First-principles data

1. Ba5Sb (#12): r²SCAN spin contribution to the total magnetic moment with SOC 0.44 μB per formula unit
2. Au2Ba6N (#14): r²SCAN spin contribution to the total magnetic moment with SOC 0.41 μB per formula unit
3. Y6SnSi2 (Immm): r²SCAN spin contribution to the total magnetic moment with SOC 0.21 μB per formula unit
4. CsK2Np3S8 (Pc): r2SCAN+rVV10 spin contribution to the total magnetic moment with SOC 7.64 μB per formula unit
5. Y4CTe (C2/c): r²SCAN spin contribution to the total magnetic moment with SOC 0.37 μB per formula unit
6. ZnAu3Ba8 (#166): r2SCAN+rVV10 spin contribution to the total magnetic moment with SOC 0.77 μB per formula unit
7. Bi2In2Sc5 (#64): r2SCAN+rVV10 spin contribution to the total magnetic moment with SOC 0.80 μB per formula unit
8. Fe5P6TeO24 (P1): r2SCAN+U spin contribution to the total magnetic moment with SOC 4.00 μB per formula unit
9. Ti4Sb2N (#139): r²SCAN spin contribution to the total magnetic moment with SOC 0.43 μB per formula unit
10. SnNi2Nb2 (#136): r²SCAN spin contribution to the total magnetic moment with SOC 0.40 μB per formula unit
11. Hg2K2Rb4O (#12): r²SCAN spin contribution to the total magnetic moment with SOC 0.49 μB per formula unit
12. PtSr2Ba6 (#225): r²SCAN spin contribution to the total magnetic moment with SOC 0.94 μB per formula unit
13. CuSr2IO6 (#87): r²SCAN spin contribution to the total magnetic moment with SOC 0.10 μB per formula unit
14. AuPd2Y8 (#12): r²SCAN spin contribution to the total magnetic moment with SOC 0.66 μB per formula unit
15. OsNiLa (#74): r²SCAN spin contribution to the total magnetic moment with SOC 0.11 μB per formula unit
16. Fe5Hf2GeB2 (#127): r²SCAN spin contribution to the total magnetic moment with SOC 2.45 μB per formula unit
17. W2V11 (#166): r²SCAN spin contribution to the total magnetic moment with SOC 0.32 μB per formula unit
18. MoWRb2N4 (#82): r²SCAN spin contribution to the total magnetic moment with SOC 0.24 μB per formula unit
19. AuCa3Sr (#8): r²SCAN spin contribution to the total magnetic moment with SOC 0.31 μB per formula unit
20. BiCa2 (#129): r2SCAN+rVV10 spin contribution to the total magnetic moment with SOC 0.97 μB per formula unit
21. CoW (#166): r²SCAN spin contribution to the total magnetic moment with SOC 0.38 μB per formula unit
22. SnAl2La6 (#71): r²SCAN spin contribution to the total magnetic moment with SOC 0.72 μB per formula unit
23. U2LiO6 (#34): r2SCAN+U spin contribution to the total magnetic moment with SOC 0.93 μB per formula unit
24. Au6Zr5Sc (#8): r²SCAN spin contribution to the total magnetic moment with SOC 1.26 μB per formula unit
25. AuAg4Ba10 (#166): r²SCAN spin contribution to the total magnetic moment with SOC 1.85 μB per formula unit
26. Ni2Te2BrCl (Pmm2): r2SCAN+rVV10 spin contribution to the total magnetic moment with SOC 0.15 μB per formula unit
27. Ga6V6Hf (#71): r²SCAN spin contribution to the total magnetic moment with SOC 0.90 μB per formula unit
28. AuMg4Y5 (#123): r²SCAN spin contribution to the total magnetic moment with SOC 0.94 μB per formula unit
29. Y6IrIn2 (Amm2): r²SCAN spin contribution to the total magnetic moment with SOC 2.47 μB per formula unit